DFT results

1. Y3Ir in Pnma, orthorhombic: DFT-r2SCAN bulk modulus B0 63 GPa